Simulation summary

| Compound | Space group | Theory | Volume of the conventional unit cell [Å³] | Number of formula units Z |
|---|---|---|---|---|
| Sn2FeMn3F12 | C2, No. 5 | r²SCAN | 536.4 | 2 |